According to MACE-MPA-0 (machine-learned potential), CsBiS$_2$ (R3m) has a formation energy per atom of -0.8 eV per atom.
According to PET-OMat-S (machine-learned potential), MnAlIn (Imma) (remark: not the ground state) has a formation energy per atom of 0.0 eV per atom.
According to r²SCAN+rVV10, manganese ditelluride (R-3m) has a formation energy per atom of -0.4 eV per atom. In the lab, MnTe2 (Pa-3) shows a formation enthalpy of -30 kcal/mol, or -0.434 eV/atom (298 K).
According to r²SCAN, ZrNi$_{12}$B$_6$ (R-3m) has a formation energy per atom of -0.3 eV per atom.
At the r²SCAN level, LiNbRhIn (F-43m) shows a formation energy per atom of -0.4 eV per atom.
According to HSE06, Zr$_2$Ti$_2$Hg (Cmmm) has a formation energy per atom of 0.0 eV per atom.
At the GGA-PBEsol level, Ta$_3$W$_2$Ru (Cmmm) shows a formation energy per atom of -0.2 eV per atom.
At the r²SCAN level, Ca$_3$Ta$_2$O$_3$Se$_4$ (P6$_3$) shows a formation energy per atom of -2.2 eV per atom.
At the GGA-PBE level, caesium carbonate (P2$_1$/c) shows a formation energy per atom of -1.7 eV per atom. In the lab, it shows a formation enthalpy of -1119 kJ/mol (298 K).
According to r²SCAN, MgZr$_2$Ga$_9$ (P4/mmm) has a formation energy per atom of -0.3 eV per atom.
At the r²SCAN level, Au$_3$AgIn$_3$Sb$_2$ (I-4m2) shows a formation energy per atom of -0.1 eV per atom.
According to PET-OMat-S (machine-learned potential), SnGe$_3$S$_6$SeTe (R3m) has a formation energy per atom of -0.2 eV per atom.
At the r²SCAN+rVV10 level, CsLiBaI$_4$ (P2$_1$/m) shows a formation energy per atom of -1.8 eV per atom.
At the r²SCAN+rVV10 level, C$_{16}$H$_{14}$Cl$_2$CuN$_4$S$_2$ (P2$_1$/c) shows a formation energy per atom of 0.0 eV per atom.
At the r²SCAN+rVV10 level, Li2Pd (P6/mmm) shows a formation energy per atom of -0.3 eV per atom.
At the r²SCAN level, ZnAl$_5$ (P4/mmm) shows a formation energy per atom of 0.0 eV per atom.
At the r²SCAN+rVV10 level, C$_{10}$H$_{20}$CuN$_2$O$_4$ (P1) shows a formation energy per atom of -0.4 eV per atom.
According to r²SCAN, Sc4AlSnN2 (P-6m2) has a formation energy per atom of -1.3 eV per atom.
According to r²SCAN, Ba$_2$Pt$_6$GaGe (R-3m) has a formation energy per atom of -0.8 eV per atom.
According to r²SCAN, Nb4CrB6 (Cmmm) has a formation energy per atom of -0.7 eV per atom.
According to LDA, Ti$_3$ReCo$_2$ (P4/mmm) has a formation energy per atom of -0.5 eV per atom.
According to r²SCAN+U+rVV10, Cs$_3$Pb$_2$CuCl$_9$ (C2/m) has a formation energy per atom of -1.6 eV per atom.
At the r²SCAN+rVV10 level, MnSi$_2$Te$_4$ (R-3m) shows a formation energy per atom of -0.1 eV per atom.
According to r²SCAN, Al2SnO5 (Cmcm) has a formation energy per atom of -2.7 eV per atom.
According to HSE06, MgSc$_2$Ti (P4/mmm) has a formation energy per atom of 0.0 eV per atom.
According to r²SCAN, RuRh5Ga6 (Immm) has a formation energy per atom of -0.7 eV per atom.
At the r²SCAN level, Zr4Co7Ge6 (Im-3m) shows a formation energy per atom of -0.5 eV per atom.
According to r²SCAN+D3(BJ), a sheet of AgSeO3 (P-1, triclinic) (1-layer-thick film) has a formation energy per atom of -0.4 eV per atom.
At the r²SCAN level, Mn$_3$Pd$_{12}$As (P4/mmm) shows a formation energy per atom of -0.3 eV per atom.
According to r²SCAN, Sc$_5$Cu$_4$In (P4/mmm) has a formation energy per atom of -0.3 eV per atom.
At the r²SCAN level, Cs$_6$Pb$_6$Ti$_4$Si$_2$O$_{21}$ (P-31m) shows a formation energy per atom of -2.4 eV per atom.
According to r²SCAN, Ba$_2$PtHfO$_6$ (Fm-3m) has a formation energy per atom of -2.7 eV per atom.